DFT results

CoCuNiTi in F4̄3m, #216 | HSE06 (remark: doubtful: a missing or small moment may come from starting with too little spin, or none) | conventional cell volume 189.7 Å³ | number of formula units Z 4 | volume per atom 11.86 Å³